First-principles data

1. tetragonal Mn6AlGe in P4/mmm: r2SCAN ΔE_f -0.2 eV/atom